First-principles data

crystal & space group & case & theory & result \\
\hline
monoclinic Sc3CuPt & P2/m & 1 + 1 superlattice & DFT (PBEsol) & formation energy -0.56 eV per atom \\
orthorhombic BaSrHgP2 & Cmc21 & - & PET-OMat-S (machine-learned potential) & formation energy -0.84 eV per atom \\
cubic Ca2NF & Fd-3m & - & r2SCAN meta-GGA & binding energy Eb of the Frohlich hole polaron 447 meV; binding energy Eb of the Frohlich electron polaron 120 meV \\
orthorhombic Ce3CoGe3 & Imm2 & double counting: following, bands: pbesol, kelvin: 600 & PBEsol+DMFT at 600 K with no 4f levels on trivalent Ce & DMFT magnetic-ion character of the band-edge states (lesser of the two edge values, 0 if there is no gap or a broad band defines it) 0.00 % \\